Computed values

tetragonal Au₂SrSe₂ (space group I4₁/amd, #141)
functional: r²SCAN
r2SCAN gap without the coupling: 1.73 eV

monoclinic IrBiCl₆ (space group C2, #5)
functional: r²SCAN
r2SCAN gap without the coupling: 1.96 eV

monoclinic SrBr₂·2H₂O (space group C2/m, #12)
functional: r²SCAN
r2SCAN gap without the coupling: 5.11 eV

triclinic C₁₈H₂₀N₂NiO₄ (space group P1̄, #2)
functional: r²SCAN
r2SCAN gap without the coupling: 1.76 eV

Rb2OsF8 (space group Imm2)
functional: r²SCAN
r2SCAN gap without the coupling: 1.62 eV

gamma-stannous fluoride
functional: r²SCAN
r2SCAN gap without the coupling: 3.66 eV

WO3 (space group P21/c)
functional: r²SCAN
r2SCAN gap without the coupling: 1.98 eV
lab value: WO3 (monoclinic, P21/c): band gap = 2.8 eV

monoclinic CaSiP₂O₈ (space group C2/m, #12)
functional: r²SCAN
r2SCAN gap without the coupling: 6.39 eV